DFT results

BEEF-vdW gives Co4Pd3Pt (space group Cm) (remark: another spin order may be lower) a magnetic moment per formula unit of 8.79 μB. rev-vdW-DF2 predicts that VBr3 (space group R-3) (remark: other calculations of this phase find no net moment) has a net moment of 2.0 μB per formula unit. r²SCAN gives PbS (space group P-6m2) a total spin moment per formula unit of 0.00 μB. GGA-PBEsol gives CoAg (space group Pm-3m) (remark: another spin order may be lower) a total magnetic moment of 1.68 μB/formula unit. r2SCAN+rVV10 gives KZnAs (space group P63/mmc) a magnetic moment per formula unit of 0.00 μB. GGA-PBEsol gives Zr2TiVN4 (space group I4/mmm) (remark: not the ground state) a total magnetic moment of 1.15 μB/formula unit. r2SCAN+rVV10 predicts that SrCu2SiSe4 (space group Ama2) has a total spin moment per formula unit of 0.00 μB. HSE06 gives CrTiSiN (space group R3m) (remark: another spin order may be lower) a net magnetic moment of 2.33 μB/formula unit. r²SCAN gives InNbMo2O6 (space group P-1) a total magnetic moment of 0.00 μB/formula unit. PBEsol+SOC predicts that PdNi2Co2In (space group P3m1) (remark: another spin order may be lower) has a total spin moment per formula unit of 3.71 μB. GGA-PBE predicts that Al2Mo (space group Fm-3m) (remark: doubtful; another spin order may be lower) has a total magnetic moment of 1.15 μB per formula unit. r2SCAN+rVV10 predicts that Ag4CuI4Br (space group I4) has a total magnetic moment of 0.00 μB/formula unit. SCAN gives rock-salt BaS (space group Fm-3m) a net magnetic moment per formula unit of 0.00 μB. r²SCAN predicts that Sc3ZrN (space group C2/m) (remark: the magnetic order is undecided) has a total spin moment per formula unit of 0.8 μB. LDA predicts that Co2Pd (space group P-3m1) has a net moment of 3.74 μB/formula unit. r²SCAN predicts that AgCu2Sc3Se6 (space group P31m) has a net magnetic moment of 0.00 μB/formula unit. r²SCAN gives orthorhombic perovskite SrNbO3 a net magnetic moment of 0.00 μB per formula unit. r²SCAN gives Ta5Nb4Ni28 (space group C2/m) a total magnetic moment per formula unit of 0.00 μB. r²SCAN predicts that V3Cr2Co (space group P4/mmm) has a net moment per formula unit of 0.40 μB. r2SCAN+rVV10 gives KSb2O3I (space group R3m) a net moment of 0.00 μB/formula unit. GGA-PBE predicts that NaCuFeF6 (space group C2/c) has a magnetic moment of 4.00 μB per formula unit. GGA-PBEsol gives BaFeSO6 (space group P312) (remark: another spin order may be lower) a magnetic moment of 2.00 μB per formula unit. r2SCAN+rVV10 predicts that MgIn2SeS3 (space group C2/m) has a net magnetic moment of 0.00 μB per formula unit. GGA-PBEsol predicts that PtAlGe (space group F-43m) has a total magnetic moment of 0.00 μB/formula unit.